{"formula": "F-43m YNiBi(110) on Fm-3m PbSe(110)", "xc": "r²SCAN+rVV10", "work of separation [J/m2]": 1.88, "d_min (film–substrate) [Å]": 2.48}